DFT results

compound	space group	system	theory	remark	result
AlCu5Y12	Immm	-	DFT-r2SCAN	-	density of electronic states at εF 0.78 per eV per atom
InHfRh2	I4/mmm	-	DFT-r2SCAN	-	reflectance at a wavelength of 450 nm 45 %; reflectance at a wavelength of 550 nm 45 %; reflectance at a wavelength of 633 nm 51 %; reflectance at a wavelength of 650 nm 53 %
RhSi3P2	P1	-	DFT-r2SCAN	-	average electron effective mass 0.35 m0
Ce2O2Te	I4/mmm	-	DFT-r2SCAN	-	average electron effective mass 1.20 m0
PaKGeO5	C2/c	-	r²SCAN shifted to the HSE06 gap	-	absorption threshold for vertical transitions at α = 1 μm⁻¹ 5.70 eV; theoretical E_onset − Eg 0.39 eV; absorption threshold for vertical transitions at α = 10 μm⁻¹ 6.01 eV; direct optical absorption coefficient α at λ = 589 nm 0.00 per μm; photovoltaic efficiency limit of a 0.5 μm film from direct optical transitions 0.0 %
a-Al25O62.5Si12.5	-	H substituting for O	DFT-HSE06	this method failed its lab check; a learned potential made the glass; HSE06 spreads holes too much in silica	std. dev. of the +1/0 charge transition level (above VBM, over sites) 0.35 eV; std. dev. of the 0/-1 charge transition level (above VBM, over sites) 0.41 eV
film of K (111) on tetragonal ZrO2 (101)	-	-	r²SCAN+rVV10	this method failed a lab check: work of separation	separation work 0.39 J m-2
GdBrCl	P63mc	-	r²SCAN+rVV10	-	ΔEf -2.19 eV per atom